PBEsol+DMFT predicts that ordered LaRhSi0.5Ge0.5N (Imma) (pressure: 7.5 GPa) has a largest persistent d-electron local moment in the paramagnet of 0.032 μ_B, a maximum instantaneous local moment of a d shell of 1.162 μ_B and a quasiparticle mass enhancement of 1.026. PBEsol+DMFT gives platinum substituting for aluminum in H-phase Ti2AlN (dopant: Pt, 25%) a largest persistent d-electron local moment in the paramagnet of 0.096 μ_B and a maximum instantaneous local moment of a d shell of 1.556 μ_B. PBEsol+DMFT gives RbTiSe2 (C2/c) a largest persistent d-electron local moment in the paramagnet of 0.716 μ_B, a maximum instantaneous local moment of a d shell of 1.580 μ_B and a quasiparticle mass enhancement of 2.268. PBEsol+DMFT gives InMnVF6 (P312) (-3.6% uniaxial strain along [11-20], other dimensions held) a largest persistent d-electron local moment in the paramagnet of 4.909 μ_B and a maximum instantaneous local moment of a d shell of 4.918 μ_B. PBEsol+DMFT predicts that ordered ZrVS3.5Se0.5 (Cm) (at the lattice parameters of Zr2Sn2S7Se) has a largest persistent d-electron local moment in the paramagnet of 1.448 μ_B and a maximum instantaneous local moment of a d shell of 2.103 μ_B. PBEsol+DMFT gives a sheet of 2H-VSe2 (P63/mmc) (3 layers) a largest persistent d-electron local moment in the paramagnet of 0.666 μ_B, a maximum instantaneous local moment of a d shell of 1.892 μ_B and a quasiparticle mass enhancement of 1.717. PBEsol+DMFT predicts that FeCoSi (Pnma) (pressure: 5 GPa) has a largest persistent d-electron local moment in the paramagnet of 0.594 μ_B, a maximum instantaneous local moment of a d shell of 1.778 μ_B and a quasiparticle mass enhancement of 1.633. PBEsol+DMFT gives a neutral iron vacancy defect (next to 2 Co and 6 Fe) in Fe8Co (I4/mmm) (27-atom supercell) a largest persistent d-electron local moment in the paramagnet of 2.234 μ_B and a maximum instantaneous local moment of a d shell of 2.603 μ_B. PBEsol+DMFT predicts that NiLi2CuO4 (P2/m) has a largest persistent d-electron local moment in the paramagnet of 1.733 μ_B and a maximum instantaneous local moment of a d shell of 1.798 μ_B. PBEsol+DMFT predicts that hydrogen substituting for oxygen (site 2 of 2) in ramsdellite TiO2 (Pnma) (1 of 16 replaced) has a largest persistent d-electron local moment in the paramagnet of 0.048 μ_B and a maximum instantaneous local moment of a d shell of 1.131 μ_B. PBEsol+DMFT gives MgTiRhGa (F-43m) a largest persistent d-electron local moment in the paramagnet of 0.045 μ_B and a maximum instantaneous local moment of a d shell of 1.658 μ_B. PBEsol+DMFT gives Nb2TaVPb4Sb4 (I4mm) a largest persistent d-electron local moment in the paramagnet of 2.286 μ_B and a maximum instantaneous local moment of a d shell of 2.830 μ_B. PBEsol+DMFT predicts that La2NiP2 (I4/mmm) (+1.5% biaxial strain in the (100) plane) has a largest persistent d-electron local moment in the paramagnet of 0.193 μ_B, a maximum instantaneous local moment of a d shell of 0.981 μ_B and a quasiparticle mass enhancement of 1.292. PBEsol+DMFT gives YTi2N3 (P-3m1) (on the lattice of YZr2N3) a largest persistent d-electron local moment in the paramagnet of 0.134 μ_B, a maximum instantaneous local moment of a d shell of 1.409 μ_B and a quasiparticle mass enhancement of 1.240. PBEsol+DMFT predicts that FeOCl (P2/c) has a largest persistent d-electron local moment in the paramagnet of 4.722 μ_B and a maximum instantaneous local moment of a d shell of 4.747 μ_B. PBEsol+DMFT gives a (111) film of Ir3Rh (roughly 9 Å in thickness, outermost Rh sites occupied by Co) a largest persistent d-electron local moment in the paramagnet of 0.844 μ_B, a maximum instantaneous local moment of a d shell of 1.677 μ_B and a quasiparticle mass enhancement of 1.392.